* Zr8C3N2 in C2/m: r2SCAN elastic constant C46 -6.4 GPa
* calcite-type AlBO3: HSE06 calculated smallest valence-to-conduction band gap at the same k-point 8.074 eV, median energy of optical transitions 16.09 eV
* rhombohedral manganese telluride (Mn3Te4) in #166: rVV10 D_calc 6.155 g cm⁻³, nearest-neighbor distance averaged over all atoms 2.785 angstrom, unit-cell parameter a 4.003 angstrom, c 39.39 angstrom, mean distance d_avg of the 6 nearest atoms from the Mn site 2.843 angstrom
* rhombohedral potassium neodymium sulfide (KNdS2) in #166, F substituting for S, at the allowed chemical potentials that minimize its formation energy: r2SCAN+rVV10 with HSE06 band edges E_form at the VBM (q = +1) -1.96 eV, E_form at the VBM (q = 0) 1.11 eV
* tetragonal Bi2Cu2O2TeS in #99, (100) facet, outermost layer BiCuOS, subsurface BiCuOTe, from the bulk band edges: HSE06 valence band maximum below the vacuum level 4.29 eV
* monoclinic gallium uranium chloride (GaUCl6) in #12: r2SCAN+rVV10 electron effective mass me* along the c direction 3.5 mₑ
* cubic intermetallic Sc4Pd7Ga6 in #229: r2SCAN (remark: metallic, and in good metals electrons carry most of the heat) Pugh's ductility index (B/G) 2.10, speed of sound (longitudinal) 5.13 km/s, transverse sound velocity 2.77 km/s, vm 3.09 km/s, Debye temperature 362 K, glass limit of κ_lat 0.92 W m-1 K-1
* tetragonal indium oxide (InO) in #139: r2SCAN calculated band gap Eg 1.07 eV
* monoclinic intermetallic TiPd3Zn in #15: r2SCAN R(450 nm) 53 %, R(550 nm) 51 %, R(633 nm) 55 %, R(650 nm) 56 %
* monoclinic C4H14Cl4CuN2 in #14: r2SCAN+rVV10 Vzz(N) 1.49 ×10²¹ V/m², EFG asymmetry parameter η at the N site 0.31, N quadrupolar coupling constant CQ (absolute value) 0.736 MHz, highest pure quadrupole resonance frequency of nitrogen 0.609 MHz, Vzz(Cu) -9.68 ×10²¹ V/m², EFG asymmetry parameter η at the Cu site 0.08
* orthorhombic Ba2TiSe3S in #71: r2SCAN+rVV10 R(450 nm) 28 %, R(550 nm) 37 %, R(633 nm) 40 %, R(650 nm) 41 %
* monoclinic CoSi3P3 in #4: r2SCAN shifted to the HSE06 gap calculated offset of the absorption onset above the band gap 0.26 eV, direct absorption onset at α = 10 μm⁻¹ 2.30 eV, linear absorption coefficient (direct transitions, 589 nm) 0.26 per μm, ideal solar cell efficiency for a 0.5 μm thick absorber with direct absorption only 17.2 %